First-principles data

C4H5ON2I in P-1, holes
functional: r2SCAN+SOC
Seebeck coefficient at 300 K (doping 1e+18 per cm³): 646 μV/K
Seebeck coefficient at 300 K (doping 1e+19 per cm³): 448 μV/K
Seebeck coefficient at 300 K (doping 1e+20 per cm³): 253 μV/K
Seebeck coefficient at 300 K (doping 1e+21 per cm³): 81 μV/K

SrYCuSe$_{3}$ in Cmcm, conduction electrons
functional: r2SCAN+SOC
Seebeck coefficient at 300 K (doping 1e+18 per cm³): -450 μV/K
Seebeck coefficient at 300 K (doping 1e+19 per cm³): -256 μV/K
Seebeck coefficient at 300 K (doping 1e+20 per cm³): -93 μV/K
Seebeck coefficient at 300 K (doping 1e+21 per cm³): -25 μV/K

PrOBr in P4/nmm, conduction electrons
functional: HSE06
Seebeck coefficient at 300 K (doping 1e+18 per cm³): -527 μV/K
Seebeck coefficient at 300 K (doping 1e+19 per cm³): -333 μV/K
Seebeck coefficient at 300 K (doping 1e+20 per cm³): -173 μV/K
Seebeck coefficient at 300 K (doping 1e+21 per cm³): -103 μV/K

double perovskite La$_{2}$ZnPtO$_{6}$, conduction electrons
functional: r2SCAN+SOC
Seebeck coefficient at 300 K (doping 1e+18 per cm³): -610 μV/K
Seebeck coefficient at 300 K (doping 1e+19 per cm³): -412 μV/K
Seebeck coefficient at 300 K (doping 1e+20 per cm³): -223 μV/K
Seebeck coefficient at 300 K (doping 1e+21 per cm³): -75 μV/K

Cd$_{3}$BeO$_{4}$ in Pmn2$_{1}$, hole-type charge carriers
functional: HSE06+SOC
Seebeck coefficient at 300 K (doping 1e+18 per cm³): 556 μV/K
Seebeck coefficient at 300 K (doping 1e+19 per cm³): 361 μV/K
Seebeck coefficient at 300 K (doping 1e+20 per cm³): 191 μV/K
Seebeck coefficient at 300 K (doping 1e+21 per cm³): 111 μV/K

Ag$_{2}$CdSiSe$_{3}$S in Cm, hole-type charge carriers
functional: r2SCAN+SOC
remark: The undoped crystal's own electrons and holes change the coefficient by 10 μV/K or more up to 10¹⁸ per cm³ at 900 K, and the second set's often at heavier doping and lower temperature too. Those values hang on the gap, and on giving electrons and holes the same relaxation time. r2SCAN usually makes a gap too narrow. HSE06 gives these bands a gap of 1.51 eV
Seebeck coefficient at 300 K (doping 1e+18 per cm³): 532 μV/K
Seebeck coefficient at 300 K (doping 1e+19 per cm³): 337 μV/K
Seebeck coefficient at 300 K (doping 1e+20 per cm³): 162 μV/K
Seebeck coefficient at 300 K (doping 1e+21 per cm³): 60 μV/K

InCu$_4$Dy in F-43m, valence-band holes
functional: HSE06
Seebeck coefficient at 300 K (doping 1e+18 per cm³): 15 μV/K
Seebeck coefficient at 300 K (doping 1e+19 per cm³): 19 μV/K
Seebeck coefficient at 300 K (doping 1e+20 per cm³): 46 μV/K
Seebeck coefficient at 300 K (doping 1e+21 per cm³): 73 μV/K

ordered In$_{0.5}$Ga$_{0.5}$F$_{3}$ in R-3, hole-type charge carriers
functional: r2SCAN+SOC
remark: The holes are so heavy that they may hop rather than move in bands, which the calculation assumes
Seebeck coefficient at 300 K (doping 1e+18 per cm³): 802 μV/K
Seebeck coefficient at 300 K (doping 1e+19 per cm³): 604 μV/K
Seebeck coefficient at 300 K (doping 1e+20 per cm³): 406 μV/K
Seebeck coefficient at 300 K (doping 1e+21 per cm³): 218 μV/K

ilmenite CdSnO3 in R-3, electrons
functional: r2SCAN+SOC
Seebeck coefficient at 300 K (doping 1e+18 per cm³): -293 μV/K
Seebeck coefficient at 300 K (doping 1e+19 per cm³): -120 μV/K
Seebeck coefficient at 300 K (doping 1e+20 per cm³): -31 μV/K

K$_{2}$Pt in Fm-3m, hole-type charge carriers
functional: HSE06+SOC
remark: The holes are so heavy that they may hop rather than move in bands, which the calculation assumes
Seebeck coefficient at 300 K (doping 1e+18 per cm³): 824 μV/K
Seebeck coefficient at 300 K (doping 1e+19 per cm³): 626 μV/K
Seebeck coefficient at 300 K (doping 1e+20 per cm³): 428 μV/K
Seebeck coefficient at 300 K (doping 1e+21 per cm³): 233 μV/K

NdPt$_{3}$B in P4mm, conduction electrons
functional: HSE06
Seebeck coefficient at 300 K (doping 1e+18 per cm³): 0 μV/K
Seebeck coefficient at 300 K (doping 1e+19 per cm³): 0 μV/K
Seebeck coefficient at 300 K (doping 1e+20 per cm³): 0 μV/K
Seebeck coefficient at 300 K (doping 1e+21 per cm³): -2 μV/K

K$_{6}$Si$_{2}$O$_{7}$ in P2$_{1}$/c, hole-type charge carriers
functional: HSE06+SOC
remark: The holes are so heavy that they may hop rather than move in bands, which the calculation assumes
Seebeck coefficient at 300 K (doping 1e+18 per cm³): 755 μV/K
Seebeck coefficient at 300 K (doping 1e+19 per cm³): 556 μV/K
Seebeck coefficient at 300 K (doping 1e+20 per cm³): 358 μV/K
Seebeck coefficient at 300 K (doping 1e+21 per cm³): 158 μV/K